RaV(PO₄)₂ in C2/m, monoclinic
functional: r2SCAN+U
total magnetic moment per atom: 0.00 Bohr magnetons per atom

cesium tetrathioarsenate (Cs₃AsS₄) in Pnma, orthorhombic, Ho_Cs defect, Wyckoff position 8d at (0.04, 0.54, 0.3)
functional: r2SCAN+rVV10 with HSE06 band edges
remark: further charges may be stable
ZPL position for hole capture by a center of charge +1: 1.74 eV
relaxation energy for hole capture in charge state +1: 1.01 eV
average phonon energy for hole capture in charge state +1: 27 meV
Huang–Rhys factor S (lower bound, hole capture, q = +1): 37.2
classical barrier ΔEb for non-radiative hole capture in the +1 charge state: 0.13 eV
peak photon energy emitted if hole capture by the +1 charge state is radiative: 0.73 eV

La₂AuC₂ in C2/c, monoclinic
functional: DFT (r2SCAN)
ħω_p: 2.29 eV
√⟨v_F²⟩: 2.91 ×10⁵ m/s
figure of merit ρ0λ: 29.6 ×10⁻¹⁶ Ω m²
minimum plasma energy ħω_p: 1.69 eV
largest principal value of ωp: 2.71 eV
figure of merit ρλ along the optimal transport axis: 21.4 ×10⁻¹⁶ Ω m²

RbGa₃(SeO₃)₂F₆ in P6₃mc, hexagonal
functional: DFT (r2SCAN)
vibrational contribution to the free energy at 50 K: 61 meV atom⁻¹
vibrational contribution to the free energy at 100 K: 58 meV atom⁻¹
vibrational contribution to the free energy at 200 K: 46 meV atom⁻¹
vibrational contribution to the free energy at 298 K: 26 meV atom⁻¹
vibrational contribution to the free energy at 600 K: -73 meV atom⁻¹
vibrational contribution to the free energy at 1000 K: -260 meV atom⁻¹

Sr₂ZnCd₃Ga₂Si₂ in C2, monoclinic
functional: PET-OMat-S (machine-learned potential)
lowest optical phonon frequency at Γ (imaginary shown as negative): 60.26 cm⁻¹

Pnma Co2Si(001) on R-3 CaPtF6(11-20)
functional: r2SCAN+rVV10
remark: this method failed a lab check: work of separation
work of separation W_sep: 1.86 J/m2

ilmenite-type magnesium metagermanate in R3̄, rhombohedral
functional: DFT (r2SCAN)
density ρ: 4.96 g/cm3
energy above the convex hull of competing phases: 9 meV atom⁻¹
cohesive energy of the solid: 5.16 eV/atom
measured: density = 4.97 g/cm³ (ilmenite)

ErTaO4 in P2/c
functional: DFT (r2SCAN)
electron band mass: 2.00 m₀

CsHg₂AlSe₄ in P3₁21, trigonal, temperature: 300
functional: DFT (r2SCAN)
lattice contribution to the c-axis thermal conductivity at room temperature from Boltzmann transport theory at the r2SCAN level: 0.23 W/(m K)

cadmium metavanadate (CdV₂O₆) in C2/m, monoclinic
functional: DFT (r2SCAN)
energy above the ground-state hull: 0.0 meV atom⁻¹
cohesive energy of the solid: 5.35 eV/atom
density ρ: 4.20 g/cm3
measured: density = 4280 kg/m³

Co2FeGa in P4/mmm
functional: r2SCAN + SOC
μ_orb of Co (spins ∥ c): 0.048 μ_B
orbital moment per Co atom (M ∥ a): 0.049 μ_B

1T-vanadium diselenide, Al_V defect, 1 in every 9 substituted
functional: r2SCAN+D3(BJ)
a-axis length: 3.430 angstrom
c: 5.990 angstrom
mean distance between the dopant and its 6 nearest neighbours: 2.502 angstrom
relative variation of the volume per atom: 0.263 %

double perovskite strontium aluminum niobate, under biaxial strain of +2% in the (001) plane
functional: DFT-PBEsol
remark: without LO-TO splitting
maximum zone-center phonon frequency (no LO-TO splitting): 817 cm⁻¹

Y6Ag5Sn in Immm
functional: DFT (r2SCAN)
ħω_p: 2.97 eV
√⟨v_F²⟩: 3.70 ×10⁵ m/s
figure of merit ρ0λ: 22.0 ×10⁻¹⁶ Ω m²
minimum plasma energy ħω_p: 2.49 eV
largest principal value of ωp: 3.29 eV
figure of merit ρλ along the optimal transport axis: 18.7 ×10⁻¹⁶ Ω m²

Ba₂CuZn₃ in Fmmm, orthorhombic
functional: DFT (r2SCAN)
ħω_p: 4.13 eV
√⟨v_F²⟩: 5.60 ×10⁵ m/s
figure of merit ρ0λ: 17.7 ×10⁻¹⁶ Ω m²
minimum plasma energy ħω_p: 3.80 eV
largest principal value of ωp: 4.36 eV
figure of merit ρλ along the optimal transport axis: 17.0 ×10⁻¹⁶ Ω m²

Ba₃ZnMo₂O₉ in C2, monoclinic
functional: r2SCAN+U
me*[010]: 0.78 m₀
me* (27° from c*): 8.5 m₀